{"compound": "Gd3NbO7", "space_group": "Pc", "method": "DFT (r2SCAN)", "density ρ [g/cm3]": 7.26}
{"compound": "orthorhombic InBiO3", "space_group": "Pna21", "method": "DFT (r2SCAN)", "density ρ [g/cm3]": 8.72, "energy above the lowest-energy combination of other phases [meV/atom]": 28, "cohesive energy per atom [eV/atom]": 4.16}
{"compound": "cubic AuCu4Gd", "space_group": "F-43m", "method": "DFT (r2SCAN)", "density ρ [g/cm3]": 11.3}
{"compound": "tetragonal InCo2Ti2", "space_group": "P4/mbm", "method": "DFT (r2SCAN)", "density ρ [g/cm3]": 7.41}